Calculated properties

Formula & Symmetry & Theory & Remark & Result \\
\hline
ordered GaAs₀.₄Sb₀.₆ & No. 160 & CHGNet 0.3.0 (machine-learned potential) & - & cell volume V (hexagonal axes, 30 atoms) 817.6 Å³ \\
CrMn₂Ir & No. 225 & MS-PBEl & doubtful & volume of the unit cell 218.8 Å³; number of atoms in the cell 16; volume per atom 13.68 Å³ \\
Zr₅AgHg₂ & No. 140 & r²SCAN & - & unit cell volume 693.1 Å³; number of atoms in the cell 32 \\
Au₄C₃ & No. 166 & PET-MAD-S 1.6 (machine-learned potential) & doubtful: it relaxed to a cell whose proportions differ from the given one's by over 8% & unit cell volume (hexagonal axes, Z = 3) 325.8 Å³ \\
CsCaPmBr₆ & No. 163 & r2SCAN+rVV10 & - & unit cell volume 730.6 Å³; number of atoms in the cell 18 \\
spinel TiS₂ & - & GGA-PBEsol & - & cell volume (Z = 16) 888.0 Å³ \\
As3Sb & Pm & PET-OMat-S (machine-learned potential) & - & cell volume 99.01 Å³; number of formula units Z 1 \\
CaIr₄B₄ & No. 137 & r²SCAN & - & unit-cell volume (Z = 2) 213.8 Å³ \\
EuBi₆Ge₅Te₁₅ & No. 157 & r2SCAN+rVV10 & - & unit cell volume (27 atoms) 860.2 Å³ \\
La₂(CN₂)NCl & No. 65 & r²SCAN & - & volume of the conventional unit cell (Z = 4) 511.0 Å³ \\
CaZr₅C₃ & No. 11 & r²SCAN & - & unit cell volume 1351 Å³; number of atoms in the cell 72 \\
MgCu2-type HfMo₂ & - & PW91 & - & cell volume V (Z = 8) 435.0 Å³; volume per atom 18.13 Å³ \\
MgCd₂S₃ & No. 31 & GGA-PBEsol & - & unit cell volume (Z = 2) 288.1 Å³ \\
CsSbTe2 & R-3m & HSE & - & cell volume V (hexagonal axes, Z = 3) 471.9 Å³ \\
SnGe₂SeTe₂ & No. 8 & SevenNet-0 (machine-learned potential) & - & conventional cell volume (12 atoms) 345.4 Å³ \\
SrLiN & No. 107 & r2SCANh & - & unit cell volume 94.80 Å³; number of atoms in the cell 6 \\
CoPtGeSi & No. 26 & HSE & - & volume of the unit cell 109.1 Å³; number of atoms in the cell 8 \\
BiAlTeO₆ & No. 149 & GGA-PBEsol & - & volume of the unit cell (9 atoms) 112.2 Å³ \\
PdSe2 & C2/c & r2SCAN+rVV10 & - & unit cell volume (Z = 4) 245.2 Å³; volume per atom 20.43 Å³ \\
InGaPAs & No. 156 & GGA-PBEsol & - & volume of the unit cell 288.2 Å³; number of atoms in the cell 12; volume per atom 24.02 Å³ \\
AuAlGeSe₄ & No. 82 & MACE-MPA-0 (machine-learned potential) & - & unit cell volume 359.6 Å³; number of formula units Z 2 \\
Sc₃NbC₃ & No. 221 & r²SCAN & - & unit cell volume 95.20 Å³; number of formula units Z 1 \\
TiAu₆ & No. 12 & r²SCAN & - & volume of the unit cell (42 atoms) 724.9 Å³ \\
Cu₂HgSiSTe₃ & No. 8 & GGA-PBEsol & - & cell volume (16 atoms) 400.7 Å³; volume per atom 25.04 Å³ \\